Calculations on Nb$_{2}$VMn$_{3}$ in P6$_{3}$/mmc with DFT (r2SCAN) yield a magnetization M of 0.00 Bohr magnetons per atom. With DFT (r2SCAN), we obtain for Y$_{2}$Ni$_{15}$Ga$_{2}$ in R-3m a magnetization M of 0.32 Bohr magnetons per atom. Calculations on Sc$_{5}$Tl$_{2}$O$_{2}$ in P4/mmm with DFT (r2SCAN) yield a magnetization M of 0.00 Bohr magnetons per atom. Calculations on a sheet of Ag2CrBr6 in R-3 (2 layers) with hybrid DFT (HSE06) (remark: doubtful: the run may have ended in a false, metastable or unconverged electronic or spin state) yield a magnetization M of 0.22 Bohr magnetons per atom. With DFT-PBEsol, we obtain for TiRe$_{3}$S$_{6}$Te$_{2}$ in P3m1 a magnetization M of 0.00 Bohr magnetons per atom. Calculations on CaNiAs$_{2}$ in Cmcm with DFT (r2SCAN) yield a magnetization M of 0.00 Bohr magnetons per atom. With r2SCAN+rVV10, we obtain for CuSeO$_{4}$·5H$_{2}$O in P-1 a magnetization M of 0.05 Bohr magnetons per atom. Calculations on Li$_{2}$V$_{3}$Si$_{3}$O$_{10}$ in C2/c with r2SCAN+U (remark: the magnetic order is undecided) yield a magnetization M of 0.17 Bohr magnetons per atom. With DFT (r2SCAN), we obtain for Ti$_{2}$TeS$_{2}$ in P2$_{1}$/m a magnetization M of 0.05 Bohr magnetons per atom. Calculations on CrRh2Au in P4/mmm with DFT (r2SCAN) yield a magnetization M of 0.00 Bohr magnetons per atom. Calculations on Ca$_{5}$YO$_{6}$ in C2/m with DFT (r2SCAN) yield a magnetization M of 0.00 Bohr magnetons per atom. Calculations on Na$_{2}$ZnFeF$_{6}$ in Amm2 with DFT (r2SCAN) yield a magnetization M of 0.40 Bohr magnetons per atom. With DFT (r2SCAN), we obtain for Sc$_{6}$SbTe$_{2}$ in Pnma a magnetization M of 0.06 Bohr magnetons per atom. Calculations on CaCr$_{3}$(P$_{2}$O$_{7}$)$_{2}$ in P2$_{1}$/c with r2SCAN+U yield a magnetization M of 0.00 Bohr magnetons per atom. Calculations on K₂Zn₃RuF₁₂ in R3̄m with DFT (r2SCAN) yield a magnetization M of 0.11 Bohr magnetons per atom. With r2SCAN+rVV10, we obtain for Cu5Se3 in P21 (remark: the magnetic order is undecided) a magnetization M of 0.07 Bohr magnetons per atom. With DFT (r2SCAN), we obtain for GaVSe$_{3}$ in Pnma a magnetization M of 0.00 Bohr magnetons per atom. With rMS-RPBEl, we obtain for Rh3Cu5 in Cmmm (remark: doubtful) a magnetization M of 0.23 Bohr magnetons per atom. With r2SCAN+U+rVV10, we obtain for RbRhVCl$_{6}$ in P312 a magnetization M of 0.33 Bohr magnetons per atom. Calculations on CrP$_{2}$O$_{8}$ in C2/c with DFT (r2SCAN) yield a magnetization M of 0.18 Bohr magnetons per atom. Calculations on RuCuBi2O6 in R3 (at 2 GPa) with DFT (r2SCAN) (remark: not the ground state) yield a magnetization M of 0.30 Bohr magnetons per atom. Calculations on InZrTaN₄ in R3m with DFT (r2SCAN) yield a magnetization M of 0.00 Bohr magnetons per atom. With r2SCAN+rVV10, we obtain for SbTeSe$_{4}$ in P-1 a magnetization M of 0.00 Bohr magnetons per atom. With vdW-DF-cx, we obtain for AgCo7 in P4/mmm a magnetization M of 1.42 Bohr magnetons per atom. Calculations on BaCuMnSe$_{3}$ in P2$_{1}$/m with vdW-DF yield a magnetization M of 0.67 Bohr magnetons per atom. With r2SCAN+U, we obtain for KTl$_{2}$PuBr$_{6}$ in P2$_{1}$/c a magnetization M of 0.50 Bohr magnetons per atom. Calculations on LaPdCd$_{2}$ in Cmcm with optB86b-vdW yield a magnetization M of 0.00 Bohr magnetons per atom. Calculations on Ta3Si in P42/n with DFT-PBEsol yield a magnetization M of 0.00 Bohr magnetons per atom. With SCAN, we obtain for CuAu-I-type IrMn (+1.5% uniaxial strain parallel to [001]) a magnetization M of 0.00 Bohr magnetons per atom. With DFT (r2SCAN), we obtain for Mg$_{2}$VPd$_{8}$ in C2/m a magnetization M of 0.00 Bohr magnetons per atom. With r2SCAN+U, we obtain for BiMn$_{2}$O$_{5}$ in Pbam a magnetization M of 0.00 Bohr magnetons per atom. Calculations on La$_{4}$Mn$_{3}$AlSi$_{4}$B$_{12}$ in C222 with DFT (r2SCAN) yield a magnetization M of 0.00 Bohr magnetons per atom.